Simulation summary

According to DFT (PBEsol), MgCdF₄ (space group Cmmm) has a cell volume V (12 atoms) of 157.3 Å³.
At the DFT (r2SCAN) level, NaPt₆Zn₄In (space group P4/mmm) shows a cell volume V of 180.1 Å³, a number of formula units Z of 1 and a volume per atom of 15.01 Å³.
At the hybrid DFT (HSE06) level, Ti₂Ru₃AgAl₂ (space group I4̄m2) shows a cell volume V of 227.3 Å³ and a number of formula units Z of 2.
According to r²SCAN+rVV10, C6H11NO2 (space group P-1) has a cell volume V (Z = 2) of 299.2 Å³.
According to DFT (r2SCAN), Nowotny–Juza LiMgAs has a cell volume V of 233.4 Å³ and a number of formula units Z of 4.
According to DFT (r2SCAN), hafnium titanate (space group I4₁/a) has a cell volume V of 254.6 Å³ and a number of atoms in the cell of 24.
According to DFT (PBEsol), Ir₇NiSn₄ (space group C2/m) has a cell volume V (24 atoms) of 374.9 Å³.
According to hybrid DFT (HSE06), BeGaB (space group F4̄3m) has a cell volume V of 123.3 Å³ and a number of formula units Z of 4.
At the r²SCAN+rVV10 level, Tl4SeI2 (space group Cmce) shows a cell volume V (Z = 4) of 1069 Å³.
According to SevenNet-l3i5 (machine-learned potential), platinum (space group Fm3̄m) has a cell volume V of 62.90 Å³, a number of atoms in the cell of 4 and a volume per atom of 15.73 Å³.
At the PET-OMat-S (machine-learned potential) level, Cd₃S₂Te (space group Cm) shows a cell volume V of 703.6 Å³, a number of formula units Z of 4 and a volume per atom of 29.32 Å³.
According to DFT (r2SCAN), MgYNS (space group P4/mmm) has a cell volume V of 65.74 Å³ and a number of atoms in the cell of 4.
According to DFT (r2SCAN), NaBaP₃O₉ (space group P2₁2₁2₁) has a cell volume V (56 atoms) of 788.5 Å³.
At the hybrid DFT (HSE06) level, GaAl₃As₂Sb₂ (space group Cm) shows a cell volume V of 415.6 Å³ and a number of formula units Z of 2.
At the DFT (PBE) level, HfSeS (space group Pnma) shows a cell volume V (12 atoms) of 340.8 Å³ and a volume per atom of 28.40 Å³.
At the r²SCAN+D3(BJ)-ATM level, Rb2Cu2SSe (space group Amm2) shows a cell volume V of 368.0 Å³ and a number of atoms in the cell of 12.